[DFT (r2SCAN)] MgZn2-type DyTc₂: plasma frequency ωp = 3.86 eV, root-mean-square Fermi velocity = 2.93 ×10⁵ m/s, bulk resistivity × electron mean free path = 11.7 ×10⁻¹⁶ Ω m², smallest intraband plasma frequency = 3.46 eV, Drude plasma energy (maximum over directions) = 4.04 eV, best-axis ρλ = 10.8 ×10⁻¹⁶ Ω m²
[DFT (r2SCAN)] cadmium beryllium selenide (CdBeSe₂) (I4̄2d): elastic stiffness coefficient c13 = 51.28 GPa, elastic stiffness coefficient c33 = 79.48 GPa, elastic stiffness coefficient c44 = 39.25 GPa, ν_VRH = 0.301, speed of sound (longitudinal, polycrystalline) = 4.464 km s⁻¹, transverse acoustic velocity vT in polycrystalline form = 2.383 km s⁻¹